DFT results

GGA-PBEsol predicts that CrB-type yttrium monosilicide (Cmcm) has a volume of the conventional unit cell of 168.5 Å³ and a number of formula units Z of 4.
HSE06+D3 predicts that cubic calcium titanium trioxide has a volume of the conventional unit cell of 55.35 Å³, a number of formula units Z of 1 and a volume per atom of 11.07 Å³.
r²SCAN predicts that CrAl₁₄ (P4₂/mnm) has a volume of the conventional unit cell (30 atoms) of 476.7 Å³.
PET-OMat-S (machine-learned potential) gives Cs₂SnBr₅Cl (I4mm) a volume of the conventional unit cell of 703.8 Å³, a number of atoms in the cell of 18 and a volume per atom of 39.10 Å³.
PET-OMat-S (machine-learned potential) gives InAlPAs (Pmm2) a volume of the conventional unit cell (12 atoms) of 297.5 Å³.
r²SCAN gives Co₂AlSi₃ (Pn3̄m) a volume of the conventional unit cell of 156.0 Å³ and a number of formula units Z of 2.
r²SCAN gives TiNb₂C₃ (P3̄m1) a volume of the conventional unit cell (6 atoms) of 65.40 Å³.
r²SCAN gives Ni₃Zn₂Sb (P3̄m1) a volume of the conventional unit cell (Z = 1) of 77.64 Å³ and a volume per atom of 12.94 Å³.